The Ge_Sb defect in cesium hexafluoroantimonate (R-3, rhombohedral) was studied in DD-RSH-CAM (remark: further charges may be stable), where its (+1/0) charge transition level above the VBM equals 4.67 eV, its (+1/0) charge transition level below the CBM equals 7.75 eV, its (0/-1) charge transition level above the VBM equals 5.63 eV and its (0/-1) charge transition level below the CBM equals 6.79 eV.
The F_S defect in BiInS3 (P2_1/m, monoclinic) (2e Wyckoff site, (x, y, z) = (0.43, 0.25, 0.15)) was studied in r2SCAN+rVV10 with HSE06 band edges (remark: further charges may be stable), where its (+1/0) charge transition level above the VBM equals 1.91 eV and its (+1/0) charge transition level below the CBM equals 0.06 eV.